Computed values

monoclinic ZnInVF6 (No. 5), (10-1) facet, terminated by F over ZnInVF4 | r2SCAN+U | change in distance of the outermost F atoms from the slab midplane on relaxation: 0.18 angstrom
triclinic PdScF6 (No. 2), (010) facet, terminated by F over 2 F | DFT-r2SCAN | change in distance of the outermost F atoms from the slab midplane on relaxation: -0.16 angstrom
rhombohedral SrZr(BO3)2 (No. 148), (10-14) facet, terminated by O over O and SrZrB2O2 | DFT-r2SCAN | change in distance of the outermost O atoms from the slab midplane on relaxation: -0.32 angstrom
SrTeO3·H2O (P21/c), (100) surface, ending in H over O | r2SCAN+rVV10 | change in distance of the outermost H atoms from the slab midplane on relaxation: -0.88 angstrom